## tetragonal Nb2Co2GaSb [#122]
r2SCAN + SOC results
remark: The undoped crystal's own electrons and holes change the coefficient by 10 μV/K or more up to 10¹⁹ per cm³ at 900 K, and the second set's often at heavier doping and lower temperature too. Those values hang on the gap, and on giving electrons and holes the same relaxation time. HSE06 gives these bands a gap of 1.22 eV
undoped conductivity over relaxation time (a, 600 K): 0.00076 ×10¹⁸ per Ω m s
undoped conductivity over relaxation time (a, 900 K): 0.039 ×10¹⁸ per Ω m s
undoped conductivity over relaxation time (c, 600 K): 0.00043 ×10¹⁸ per Ω m s
undoped conductivity over relaxation time (c, 900 K): 0.024 ×10¹⁸ per Ω m s

## orthorhombic Ca3Al2Si2 [#71]
HSE06 + SOC results
undoped conductivity over relaxation time (300 K): 160 ×10¹⁸ per Ω m s
undoped conductivity over relaxation time (600 K): 160 ×10¹⁸ per Ω m s
undoped conductivity over relaxation time (900 K): 160 ×10¹⁸ per Ω m s

## tetragonal Cd4ZnO5 [#79]
r2SCAN + SOC results
remark: The undoped crystal's own electrons and holes change the coefficient by 10 μV/K or more up to 10¹⁹ per cm³ at 300 K, up to 10²⁰ at 600 K and up to 10²⁰ at 900 K, and the second set's often at heavier doping and lower temperature too. Those values, of which some even have their sign reversed, hang on the gap, and on giving electrons and holes the same relaxation time. r2SCAN usually makes a gap too narrow. HSE06 gives these bands a gap of 1.05 eV
undoped conductivity over relaxation time (a, 300 K): 0.074 ×10¹⁸ per Ω m s
undoped conductivity over relaxation time (a, 600 K): 1.3 ×10¹⁸ per Ω m s
undoped conductivity over relaxation time (a, 900 K): 3.9 ×10¹⁸ per Ω m s
undoped conductivity over relaxation time (c, 300 K): 0.067 ×10¹⁸ per Ω m s
undoped conductivity over relaxation time (c, 600 K): 1.3 ×10¹⁸ per Ω m s
undoped conductivity over relaxation time (c, 900 K): 3.9 ×10¹⁸ per Ω m s

## LiSmGe [P-62m]
r2SCAN + SOC results
remark: The undoped crystal's own electrons and holes change the coefficient by 10 μV/K or more up to 10²⁰ per cm³ at 300 K, up to 10²⁰ at 600 K and up to 10²¹ at 900 K, and the second set's often at heavier doping and lower temperature too. Those values, of which some even have their sign reversed, hang on the overlap, and on giving electrons and holes the same relaxation time. r2SCAN can close a real gap. In the DFT code and without spin-orbit coupling, HSE06 gives these bands no gap
undoped conductivity over relaxation time (300 K): 6.4 ×10¹⁸ per Ω m s
undoped conductivity over relaxation time (600 K): 12 ×10¹⁸ per Ω m s
undoped conductivity over relaxation time (900 K): 18 ×10¹⁸ per Ω m s